DFT results

BaMgCdAs2 (P3m1)
functional: r2SCAN+rVV10
energy above hull: 0.0 meV/atom
cohesive energy: 3.28 eV/atom
density: 5.23 g/cm³

C6H2O2F4 (P21/c)
functional: r2SCAN+rVV10
electron mass (at 22° from the normal to the bc plane): 0.55 m_e
electron mass (along b): 0.61 m_e
electron mass (at 6° from [10−1]): 0.70 m_e

IrO2 (110)–RuAl (110) interface
functional: r2SCAN+rVV10
spacing: 1.31 Å

α-quartz GeO2 (P3121), N at the O position
functional: HSE06
remark: the host may rearrange around N_O(+2)
net spin moment (charge +2): 1 μB

CaRh2O4 (Fd-3m)
functional: r²SCAN
distance to the next valence band: 0.24 eV

NbSbP2O10 (P4mm)
functional: PBEsol
calculated band gap: 1.37 eV

UO2(C2O4)·3H2O (P21/c)
functional: r2SCAN+rVV10
bulk modulus: 14 GPa

a-GeSeS (atomic ratio Ge:Se:S = 49:14:37)
functional: r2SCAN+rVV10
remark: a learned potential made the glass; this method failed its lab check; its conductivities tend to be low
Allen-Feldman thermal conductivity (100 K): 0.197 W/(m K)
Allen-Feldman thermal conductivity (150 K): 0.218 W/(m K)
Allen-Feldman thermal conductivity (200 K): 0.227 W/(m K)
Allen-Feldman thermal conductivity (250 K): 0.232 W/(m K)
Allen-Feldman thermal conductivity (400 K): 0.238 W/(m K)
Allen-Feldman thermal conductivity (500 K): 0.239 W/(m K)

ScV2Fe9 (R-3m)
functional: r²SCAN
quadrupole coupling size (V): 0.981 MHz
highest NQR line (V): 0.210 MHz

RhAuZn2 (P4/mmm)
functional: r²SCAN
permittivity at 633 nm (ε1): -11
permittivity at 633 nm (ε2): 16

In8P4As3Sb (P3m1)
functional: r2SCAN-L
volume: 28.1 Å³ per atom

LiCa2CeTe4 (P2/m)
functional: HSE06
calculated band gap: 1.51 eV